Task: estimate the isotropic Eliashberg theory in PBEsol result for Ti5ON4 in R-3m.
Answer: superconducting critical temperature T$_{c}$ from the isotropic Eliashberg equations 20.5 K

Task: estimate the isotropic Eliashberg theory in PBEsol result for SrCu2Ga in R-3m.
Answer: superconducting critical temperature T$_{c}$ from the isotropic Eliashberg equations 0.3 K

Task: estimate the isotropic Eliashberg theory in PBEsol result for L12 Ir$_{3}$Zr in Pm-3m.
Answer: superconducting critical temperature T$_{c}$ from the isotropic Eliashberg equations 0.3 K

Q: What does isotropic Eliashberg theory in PBEsol give for AlBeCoLi in P4mm?
A: The superconducting critical temperature T$_{c}$ from the isotropic Eliashberg equations is 0.0 K.

Q: What does isotropic Eliashberg theory in PBEsol give for Mg$_{3}$B$_{4}$ in Immm?
A: The superconducting critical temperature T$_{c}$ from the isotropic Eliashberg equations is 0.0 K.

Q: What does isotropic Eliashberg theory in PBEsol give for AlScSi in Cmcm?
A: The superconducting critical temperature T$_{c}$ from the isotropic Eliashberg equations is 0.0 K.

Task: estimate the isotropic Eliashberg theory in r2SCAN result for TbSc4S5 in C2/m.
Answer: superconducting critical temperature T$_{c}$ from the isotropic Eliashberg equations 7.1 K

Q: What does isotropic Eliashberg theory in PBEsol give for BiSrSb in P2$_{1}$/m?
A: The superconducting critical temperature T$_{c}$ from the isotropic Eliashberg equations is 0.6 K.

Q: What does isotropic Eliashberg theory in PBEsol give for BeRe$_{3}$Ti$_{3}$Si$_{2}$ in P-62m?
A: The superconducting critical temperature T$_{c}$ from the isotropic Eliashberg equations is 1.2 K.

Task: estimate the isotropic Eliashberg theory in PBEsol result for PbIn$_{3}$ in R-3m.
Answer: superconducting critical temperature T$_{c}$ from the isotropic Eliashberg equations 4.3 K

Task: estimate the isotropic Eliashberg theory in PBEsol result for AlYI in P-3m1.
Answer: superconducting critical temperature T$_{c}$ from the isotropic Eliashberg equations 0.0 K

Task: estimate the isotropic Eliashberg theory in PBEsol result for Cd$_{2}$Lu in P6/mmm.
Answer: superconducting critical temperature T$_{c}$ from the isotropic Eliashberg equations 0.2 K